- Eu2PtNi6P4 (Pmn21): PBE+U (remark: another spin order may be lower) net moment 14.01 μB/formula unit